We ran GGA-PBE on CoPtGeSi [No. 6] and found that its cell volume is 114.9 Å³ and its number of atoms in the cell is 8. We ran LAK on HfMo2CN2 [P3m1] and found that its cell volume (6 atoms) is 66.29 Å³. We ran AM05 on In₃GaAsP₃ [No. 25] and found that its cell volume (8 atoms) is 201.9 Å³. When Mg₃IrAu₂ [No. 123] is calculated with GGA-PBEsol, the cell volume (6 atoms) is 98.04 Å³ and the volume per atom is 16.34 Å³.